Simulation summary

| Formula | Space group | Method | Result |
|---|---|---|---|
| Ti₄MoRu₃ | P4/mmm | SevenNet-l3i5 (machine-learned potential) | unit cell volume 119.6 Å³; number of atoms in the cell 8 |
| CsAlP₂O₇ | P2₁/c | DFT-r2SCAN | unit cell volume 595.8 Å³; number of atoms in the cell 44; volume per atom 13.54 Å³ |
| 2H-CuGaO2 | P63/mmc | PET-OMAD-S (machine-learned potential) | unit cell volume (Z = 2) 87.27 Å³ |
| Al2PAs | P-4m2 | PET-OMAD-S+D3(BJ) (machine-learned potential) | unit cell volume (4 atoms) 84.24 Å³ |